DFT results

F<sub>6</sub>NO<sub>2</sub>P (Cmmm); r2SCAN+rVV10; formation energy relative to the convex hull: 8 meV per atom; crystal binding energy relative to isolated atoms: 3.93 eV atom⁻¹; ρ<sub>calc</sub>: 2.81 g/cm3
SrV2(P2O7)2 (P-1); r2SCAN+U; electron density-of-states effective mass: 14 m₀; effective DOS N<sub>c</sub> (T = 300 K): 1.2e+21 per cm³; gap to the next-higher conduction band in the same spin channel: 0.04 eV; energy distance to the bottom of the conduction band of opposite spin: 1.25 eV; m<sub>h</sub>*: 11 m₀; hole DOS effective mass: 8.4 m₀
amorphous Si–As–Te (14 at.% Si, 14 at.% As and 72 at.% Te); DFT-HSE06 (remark: a learned potential made the glass); calculated bandgap energy with band tails omitted: 1.447 eV
Cs3Mo4O4(PO4)3 (P1); r2SCAN+U; valence band edge splitting ΔE<sub>v</sub> between spin channels: 0.31 eV; opposite-spin conduction band edge above the CBM: 1.16 eV
Hg<sub>2</sub>Pb<sub>2</sub>SeTe<sub>3</sub> (Pmm2); DFT-PBEsol; formation enthalpy: -0.2 eV atom⁻¹
GaN covered by amorphous Ga<sub>0.5</sub>Si<sub>0.5</sub>O<sub>1.5</sub>N<sub>0.17</sub>; DFT-r2SCAN (remark: a learned potential made the glass); insulator density: 3.264 g/cm3; insulator's high-frequency relative permittivity ε<sub>∞</sub>: 2.624
C<sub>2</sub>RhY (Amm2); DFT-PBEsol; lowest optical phonon frequency at Γ (imaginary shown as negative): 159.7 cm^-1
beta-Ga<sub>2</sub>O<sub>3</sub> (C2/m), complex formed by Ga-site Li and O-site N; DFT-HSE06 (remark: Li_Ga–N_O(+5) has rearranged away from the named sites; the host may rearrange around Li_Ga–N_O(+5); Li_Ga–N_O(+5) may not be converged); μ<sub>spin</sub>(q = +5): 0 μ_B
Cu3Au-type HfIr<sub>3</sub>, shear strain of +1.5% between the [001] and [110] directions; DFT-PBEsol; lowest optical phonon frequency at Γ (imaginary shown as negative): 130.3 cm^-1
2H-AgCoO2 (P63/mmc), at 300 K; r2SCAN+U; wavenumber below which modes carry 50% of the heat in a polycrystal with 100 nm grains: 181 cm^-1; wavenumber below which modes carry 90% of the heat in a polycrystal with 100 nm grains: 345 cm^-1
CsCrVI6 (P312); r2SCAN+U+rVV10; magnetic polarization J: 0.18 T
La<sub>2</sub>Si<sub>4</sub>W<sub>3</sub> (P2<sub>1</sub>/c); DFT-r2SCAN; 5d-projected local density of states at the Fermi level per eV per lanthanum atom: 0.21; 4f-projected local density of states at the Fermi level per eV per lanthanum atom: 0.072; 5d-projected local density of states at the Fermi level per eV per tungsten atom: 0.72; 3p-projected local density of states at the Fermi level per eV per silicon atom: 0.084
AgBa<sub>2</sub>Cl<sub>2</sub>O<sub>2</sub> (I4/mmm); DFT-r2SCAN; interband part of Im ε(ω) at a photon energy of 0.5 eV: 0.00; interband part of Im ε(ω) at a photon energy of 0.75 eV: 0.00; interband part of Im ε(ω) at a photon energy of 1 eV: 0.00; interband part of Im ε(ω) at a photon energy of 1.25 eV: 0.04; interband part of Im ε(ω) at a photon energy of 1.5 eV: 0.30; interband part of Im ε(ω) at a photon energy of 2 eV: 1.1
Lu3ScB8 (P6/mmm); PET-OMat-S (machine-learned potential); G<sub>VRH</sub>: 172.5 GPa; VRH-averaged elastic modulus E: 386.4 GPa; elastic stiffness coefficient c<sub>11</sub>: 411.1 GPa; elastic stiffness coefficient c<sub>12</sub>: 34.67 GPa; elastic stiffness coefficient c<sub>13</sub>: 72.39 GPa; elastic stiffness coefficient c<sub>33</sub>: 346.1 GPa
NaP<sub>15</sub> (P-1), H at an interstitial site, defect formation energy minimized over growth conditions; r2SCAN+rVV10 with HSE06 band edges; formation energy in the +1 charge state with the Fermi level at the valence band maximum: -0.08 eV; formation energy in the 0 charge state with the Fermi level at the valence band maximum: 1.89 eV; formation energy in the -1 charge state with the Fermi level at the valence band maximum: 2.87 eV
Mg6LaZr (P4/mmm); PET-OMat-S (machine-learned potential); lowest optical phonon frequency at Γ (imaginary shown as negative): 42.17 cm^-1
Cu<sub>2</sub>O (Pn-3m), carriers: electrons; PBEsol, with the gap widened to HSE06's; ε<sub>∞</sub> (scissor-corrected to the HSE06 gap): 7.1; static dielectric constant with the band gap corrected to the HSE06 value: 8.0
SbSe2 (C2/m); r2SCAN+rVV10; antimony electric field gradient (V<sub>zz</sub>): -17.6 ×10²¹ V/m²; asymmetry parameter of the electric field gradient at Sb: 0.09; magnitude of the Sb quadrupole coupling constant: 232 MHz; position of the highest-frequency peak in the antimony NQR spectrum: 69.3 MHz
Co<sub>10</sub>Mn<sub>4</sub>Si<sub>5</sub>V (R-3m); DFT-r2SCAN; vanadium electric field gradient (V<sub>zz</sub>): -0.25 ×10²¹ V/m²; asymmetry parameter of the electric field gradient at V: 0.00; magnitude of the V quadrupole coupling constant: 0.314 MHz; position of the highest-frequency peak in the vanadium NQR spectrum: 0.067 MHz
C12H19CuN5O2S (P-1); r2SCAN+rVV10; m<sub>e</sub>* at 4° from b: 48 m₀
FNa<sub>5</sub>Nd<sub>4</sub>O<sub>16</sub>Si<sub>4</sub> (I-4), Nd vacancy, defect formation energy minimized over growth conditions; r2SCAN with HSE06 band edges (remark: further charges may be stable); formation energy in the 0 charge state with the Fermi level at the valence band maximum: 6.30 eV; formation energy in the -1 charge state with the Fermi level at the valence band maximum: 7.44 eV; formation energy in the -2 charge state with the Fermi level at the valence band maximum: 8.74 eV; formation energy in the -3 charge state with the Fermi level at the valence band maximum: 11.35 eV
OS<sub>2</sub>Sm<sub>2</sub> (P2<sub>1</sub>/c); DFT-r2SCAN; ⟨q<sub>Bader</sub>⟩(Sm): 2.04 e; ⟨q<sub>Bader</sub>⟩(O): -1.40 e; ⟨q<sub>Bader</sub>⟩(S): -1.34 e
BrOTl (Pmmn); DFT-HSE06; calculated band gap: 1.6 eV
FeIr<sub>2</sub> (Cm); DFT-r2SCAN; d ln μ/d ln V of the magnetic moment μ: 0.70; bulk modulus of elasticity: 288 GPa
Au<sub>3</sub>Ba<sub>2</sub>Ge<sub>4</sub>Pd (P-4m2); DFT-r2SCAN; magnitude of the Pd quadrupole coupling constant: 67.4 MHz; position of the highest-frequency peak in the palladium NQR spectrum: 20.2 MHz
Ti5Ru3 (P4/mmm); DFT-PBEsol; average DOS within approximately ±0.2 eV of the Fermi level: 0.700 states/eV per atom; G<sub>VRH</sub>: 97.10 GPa; VRH-averaged elastic modulus E: 249.2 GPa; elastic stiffness coefficient c<sub>11</sub>: 376.4 GPa; elastic stiffness coefficient c<sub>12</sub>: 102.0 GPa; elastic stiffness coefficient c<sub>13</sub>: 115.5 GPa
SbScSeTe<sub>2</sub> (R3m); PET-OMat-S+D3(BJ) (machine-learned potential) (remark: without LO-TO splitting); highest optical phonon frequency at Γ: 265 cm^-1
Bi<sub>2</sub>Mg<sub>6</sub>N (Fm-3m); PET-OMAD-S (machine-learned potential); longitudinal acoustic velocity (polycrystalline average): 3.651 km/s; polycrystalline transverse sound velocity: 1.679 km/s; θ<sub>D</sub> from the mean sound velocity: 206.8 K
AgIMg<sub>2</sub>O<sub>6</sub> (R3), R3 ordering, 100% unlike pairs; DFT-r2SCAN; unit-cell parameter a: 5.294 Å; cell length c: 14.49 Å; ρ<sub>calc</sub>: 5.373 g/cm3; nearest-neighbor distance averaged over all atoms: 1.960 Å
tetragonal CuInS<sub>2</sub>(110) grown on zinc-blende BeTe(110); r2SCAN+rVV10; separation work: 1.30 J/m2; min. cross-interface atomic distance: 2.07 Å; potential energy step across the interfacial dipole layer: -0.01 eV
Zr2CoCuSn2 (P3m1); DFT-r2SCAN; DOS at the Fermi level: 0.077 per eV per atom
PbMg3Zn2Se6 (Cm); DFT-PBEsol; formation enthalpy: -0.9 eV atom⁻¹